Simulation summary

| crystal | symmetry | case | functional | result |
|---|---|---|---|---|
| Li3SrMnN3 | R-3 | at 300 K | r2SCAN | lattice thermal conductivity 4.6 W m-1 K-1; lattice thermal conductivity without isotope scattering 4.7 W m-1 K-1; lattice thermal conductivity including grain-boundary scattering (100 nm grains) 3.0 W m-1 K-1; lattice thermal diffusivity 1.7 mm²/s; constant-volume heat capacity 2.66 MJ/(m³ K); heat-capacity-weighted phonon–phonon linewidth in per cent of frequency 2.1 |
| SnAl₄S₇ | Pmn2₁ | 300 K | r2SCAN | lattice thermal conductivity along the a axis 2.8 W m-1 K-1; lattice thermal conductivity κl in the b direction 3.4 W m-1 K-1; κ_lat (c axis) 4.7 W m-1 K-1 |
| Bi₄O₉B₂ | P2₁/c | 300 K | r2SCAN | lattice thermal conductivity 0.97 W m-1 K-1; lattice thermal conductivity without isotope scattering 0.98 W m-1 K-1; lattice thermal conductivity including grain-boundary scattering (100 nm grains) 0.91 W m-1 K-1; lattice thermal diffusivity 0.43 mm²/s; constant-volume heat capacity 2.24 MJ/(m³ K); heat-capacity-weighted phonon–phonon linewidth in per cent of frequency 6.5 |
| Ni2FeAsO6 | R3 | at 600 K | r2SCAN+U | lattice thermal conductivity along the a axis 6.7 W m-1 K-1; lattice thermal conductivity κl in the b direction 6.7 W m-1 K-1; κ_lat (c axis) 6.5 W m-1 K-1 |
| Sr6ScCr(BO3)6 | R-3 | at 300 K | r2SCAN+U | lattice thermal conductivity along the a axis 2.4 W m-1 K-1; lattice thermal conductivity κl in the b direction 2.4 W m-1 K-1; κ_lat (c axis) 3.3 W m-1 K-1 |
| Cu3VTe3Se | R3m | at 300 K | r2SCAN | lattice thermal conductivity along the a axis 6.0 W m-1 K-1; lattice thermal conductivity κl in the b direction 6.0 W m-1 K-1; κ_lat (c axis) 6.1 W m-1 K-1 |
| RuFeMg₂O₆ | R3 | 300 K | r2SCAN+U | lattice thermal conductivity along the a axis 11 W m-1 K-1; lattice thermal conductivity κl in the b direction 11 W m-1 K-1; κ_lat (c axis) 11 W m-1 K-1 |
| TaMnCa₂O₆ | P2₁/m | 600 K | r2SCAN+U | lattice thermal conductivity along the a axis 2.6 W m-1 K-1; lattice thermal conductivity κl in the b direction 3.2 W m-1 K-1; κ_lat (c axis) 2.5 W m-1 K-1 |